Ga2B2P3Sb (No. 156) | MACE-MPA-0 (machine-learned potential) | B0 33 GPa
Ni5Nb(PO4)6 (No. 146) | r²SCAN+U | energy above the convex hull 116 meV atom⁻¹ | density 3.66 g/cc
Fr3SbTe4 (No. 217) | HSE06 | calculated band gap Eg 1.59 eV
LaBTeO5 (No. 61) | r²SCAN | average La Bader charge 2.28 e | average B Bader charge 2.41 e | average Te Bader charge 2.41 e | average O Bader charge -1.42 e
K5AgO2Se (P4/mmm), -1% uniaxial strain along [001] | r²SCAN (remark: doubtful) | electron effective mass 1.13 m0
MnRuO4 (No. 109), (101) surface plane, outermost layer Mn, subsurface O | r²SCAN | work function 3.58 eV
DyNiGa4 (No. 63) | r²SCAN | elastic shear modulus 53.5 GPa | modulus of elasticity 136 GPa | Poisson ratio (ν) 0.27 | density 8.29 g/cc | incompressibility K 99.6 GPa | universal anisotropy 0.28
Zr2Rh4FeNi (No. 65) | PBEsol | density of electronic states g(E) within roughly 0.2 eV on either side of the Fermi level 0.772 states/eV per atom | degree of spin polarisation around EF -5.84 % | maximum local spin moment 2.980 μ_B
C30H28Cu2N6O12 (No. 2) | r²SCAN+rVV10 | mean N Bader volume 12.7 Å^3 | mean H Bader volume 4.6 Å^3 | mean Cu Bader volume 10.2 Å^3 | mean C Bader volume 8.8 Å^3 | mean O Bader volume 16.4 Å^3
RhSbTe (No. 29) | r²SCAN | B0 113 GPa
Pt2CuGa (No. 123) | PET-OMat-S (machine-learned potential) | heat of formation -0.47 eV atom⁻¹
Zr2TiAgC (No. 123) | r²SCAN | ħω_p (intraband, unscreened) 3.35 eV | smallest principal Drude plasma energy ħω_p 3.08 eV | lowest bulk plasmon energy 9.84 eV | solar absorptance αs (opaque) 51 % | T_lum (film thickness 10 nm) 24 % | bandwidth of hyperbolic dispersion 0.00 eV